## Mg1 Sn1 Y1 (P6̄2m)
DFT-r2SCAN results
mean Bader effective charge QB of Y: 1.47 e
mean Bader effective charge QB of Mg: 1.41 e
mean Bader effective charge QB of Sn: -2.88 e

## Hg1 Te1 (P3₂21), Bi_Hg, substitution level 1/12
DFT-r2SCAN results
substitution energy E_sub: 0.65 eV

## Ac1 N1 O4 (Pmmn)
DFT-r2SCAN results
number of electrons in occupied 2p states per O atom: 4.4
centre of gravity of the occupied O 2p states with respect to the top of the valence band: -2.76 eV

## Ba2 Cu2 O5 (Pbam)
DFT-HSE06 results
computed energy band gap: 0.00 eV

## TiAl3-type Pd₃In, Sb_Pd (site 2 of 2), doped with 4.17% antimony
DFT-HSE06 results
density of electronic states g(E) within roughly 0.4 eV on either side of the Fermi level: 0.293 states/eV per atom

## Ga4 Ir3 La2 Zn1 (P4̄m2)
DFT-r2SCAN results
remark: metallic, and in good metals electrons carry most of the heat
bulk-to-shear modulus ratio: 6.01
longitudinal wave velocity: 3.83 km/s
transverse speed of sound: 1.41 km/s
mean acoustic wave velocity: 1.61 km/s
TD: 179 K
minimum lattice thermal conductivity κ_min: 0.52 W/(m·K)

## ordered Mg₀.₅Cd₀.₅Se₀.₅S₀.₅ (P3m1)
r²SCAN and r²SCAN+rVV10 results
remark: signs depend on the cell's orientation
r22^ion: 0.63 pm/V
r33^ion: -0.50 pm/V
r13^ion: -0.36 pm/V
r51^ion: -0.23 pm/V

## Ag2 As3 (C2/m), electrons
r²SCAN+SOC results
remark: The undoped crystal's own electrons and holes change the coefficient by 10 μV/K or more up to 10¹⁹ per cm³ at 600 K and up to 10¹⁹ at 900 K, and the second set's often at heavier doping and lower temperature too. Those values hang on the gap, and on giving electrons and holes the same relaxation time. r2SCAN usually makes a gap too narrow. HSE06 gives these bands a gap of 0.75 eV
Seebeck coefficient at 300 K and a carrier concentration of 1e+18 cm⁻³: -459 μV/K
Seebeck coefficient at 300 K and a carrier concentration of 1e+19 cm⁻³: -264 μV/K
Seebeck coefficient at 300 K and a carrier concentration of 1e+20 cm⁻³: -95 μV/K
Seebeck coefficient at 300 K and a carrier concentration of 1e+21 cm⁻³: -24 μV/K